Computed values

Within PBEsol, PtTi3Si4 (Amm2) is found to have a cell volume V of 228.1 Å³, a number of atoms in the cell of 16 and a volume per atom of 14.26 Å³. LiCuAl2Te4 (I-4) was studied in r2SCAN+rVV10, where its cell volume V equals 449.9 Å³ and its number of formula units Z equals 2. Within MACE-MPA-0 (machine-learned potential), Rb3K3Ag2O2 (Pmmm) is found to have a cell volume (10 atoms) of 328.7 Å³. cubic spinel CdCr2O4 was studied in PBE, where its volume of the conventional unit cell equals 652.4 Å³ and its number of atoms in the cell equals 56. NaNbO3 (P-1) was studied in r²SCAN, where its conventional cell volume equals 495.0 Å³ and its number of formula units Z equals 6. Within r²SCAN, NaNbO2 (P6_3/mmc) is found to have a volume of the unit cell (8 atoms) of 87.12 Å³. Within PBEsol, HfIrAg (Cmcm) is found to have a conventional cell volume of 207.2 Å³, a number of atoms in the cell of 12 and a volume per atom of 17.26 Å³. V2Cu3Pd3 (C222) was studied in HSE06 (remark: not the ground state; doubtful), where its unit cell volume (Z = 2) equals 225.8 Å³. Within r²SCAN, AgBiS2 (P4mm) is found to have a unit cell volume (Z = 1) of 93.37 Å³ and a volume per atom of 23.34 Å³. Within BLYP, W4Mo (C2/m) is found to have a volume of the unit cell (10 atoms) of 166.4 Å³. BaCuGeF (P4/nmm) was studied in PBEsol, where its volume of the unit cell equals 162.3 Å³ and its number of formula units Z equals 2. Within PBE+D3, MgZnO2 (P4/mmm) is found to have a unit cell volume (4 atoms) of 38.68 Å³. Within r²SCAN, Sr7ZnMn16F48 (P31m) is found to have a unit-cell volume (Z = 1) of 1096 Å³. Within r²SCAN, Sc4CGa2 (I4/mmm) is found to have a volume of the unit cell (Z = 2) of 270.6 Å³. Ga7P3As2Sb2 (R3m) was studied in HISS, where its unit cell volume (hexagonal axes, 42 atoms) equals 963.3 Å³ and its volume per atom equals 22.94 Å³. CaAl2Ge2 (P-3m1) was studied in vdW-DF-cx, where its unit-cell volume equals 106.2 Å³, its number of formula units Z equals 1 and its volume per atom equals 21.25 Å³. Within r²SCAN, B2 InY (Pm-3m) is found to have a volume of the unit cell (2 atoms) of 52.71 Å³. SnGeSi14 (P-4m2) was studied in SevenNet-l3i5 (machine-learned potential), where its unit-cell volume equals 342.3 Å³ and its number of formula units Z equals 1. GdAt2Br (C2/m) was studied in r2SCAN+rVV10, where its volume of the conventional unit cell (Z = 4) equals 696.0 Å³ and its volume per atom equals 43.50 Å³. Within r2SCAN+rVV10, NaMo3Se3 (P6_3/m) is found to have a volume of the unit cell (14 atoms) of 289.7 Å³ and a volume per atom of 20.69 Å³. Within PBEsol, MnNi3 (I4/mmm) is found to have a unit cell volume (16 atoms) of 171.9 Å³. ordered PbZr0.5Ti0.5O3 (Amm2) was studied in r²SCAN, where its conventional cell volume equals 276.2 Å³, its number of atoms in the cell equals 20 and its volume per atom equals 13.81 Å³. CaAgP (P4/nmm) was studied in r²SCAN, where its cell volume V (Z = 2) equals 122.9 Å³. Within TPSS, MgPbS2 (P-4m2) is found to have a unit-cell volume of 116.3 Å³ and a number of atoms in the cell of 4. ZnAlSbTe (Cm) was studied in PBEsol, where its unit-cell volume equals 229.3 Å³ and its number of formula units Z equals 2. Ge2Y2Te5 (P-3m1) was studied in rVV10, where its volume of the unit cell equals 289.7 Å³ and its number of formula units Z equals 1. Within r2SCAN+U, Mn2VO4 (Cm) is found to have a unit cell volume (28 atoms) of 313.9 Å³. Within HSEsol, Li2AgAs (P6_3/mmc) is found to have a unit-cell volume (8 atoms) of 132.8 Å³. ICl (P2_1/c) was studied in r2SCAN+D4, where its cell volume V equals 558.2 Å³ and its number of atoms in the cell equals 16. Y2AuCu (Amm2) was studied in r²SCAN, where its cell volume equals 182.3 Å³ and its number of atoms in the cell equals 8. Within r²SCAN, Ba2Co2Zn (R-3m) is found to have a unit cell volume (hexagonal axes, Z = 3) of 436.4 Å³ and a volume per atom of 29.09 Å³. Within Vashishta (force field), 24R-SiC (R3m) is found to have a unit cell volume (hexagonal axes) of 495.4 Å³ and a number of atoms in the cell of 48.